Simulation summary

* Ni4MgAs2 (P42/mnm): DFT-r2SCAN volumetric mass density 7.30 g cm⁻³, decomposition energy (negative if stable) 11 meV/atom, cohesive energy 4.05 eV/atom, Fermi-level density of states 0.50 per eV per atom
* PdAu2Pb2 (C2/c): DFT-r2SCAN volumetric mass density 14.14 g cm⁻³, decomposition energy (negative if stable) 26 meV/atom, cohesive energy 3.45 eV/atom, Fermi-level density of states 0.35 per eV per atom
* Mn3CuO4 (Cmmm): r2SCAN+U volumetric mass density 5.70 g cm⁻³, decomposition energy (negative if stable) 142 meV/atom, Fermi-level density of states 0.02 per eV per atom
* Sr2NiPtO6 (P21/c): r2SCAN+U volumetric mass density 7.11 g cm⁻³